{"compound": "SrCu3S3O", "space_group": "Pm", "method": "PBEsol", "energy of formation [eV/atom]": -0.66}
{"compound": "Sr4Cu3Mn2O4Se4", "space_group": "C222", "method": "r2SCAN", "energy of formation [eV/atom]": -1.85}